formula & symmetry & method & hole Fröhlich parameter α$_{h}$ & stabilisation energy of the hole polaron [meV] & average energy of the polar longitudinal-optic modes [meV] \\
\hline
KLaGeSe$_{4}$ & P2$_{1}$, monoclinic & r2SCAN+rVV10 and r2SCAN & 2.37 & 50 & 20 \\
Ca$_{2}$Ti$_{7}$O$_{16}$ & R-3, rhombohedral & DFT-r2SCAN & 3.91 & 323 & 78 \\
Rb$_{2}$CaH$_{4}$ & I4/mmm, tetragonal & DFT-r2SCAN & 5.24 & 470 & 83 \\
ordered SnTe$_{0.25}$S$_{0.75}$ & Pm, monoclinic & r2SCAN+rVV10 and r2SCAN & 0.769 & 19 & 25 \\